First-principles data

With r2SCAN meta-GGA, we obtain for AlRuBi$_{2}$O$_{6}$ [R-3] a cell volume (hexagonal axes) of 350.2 Å³, a number of atoms in the cell of 30 and a volume per atom of 11.67 Å³.
Calculations on CdZnFe$_{2}$Ti$_{8}$ [I4/mmm] with r2SCAN+rVV10 yield a cell volume of 371.1 Å³ and a number of atoms in the cell of 24.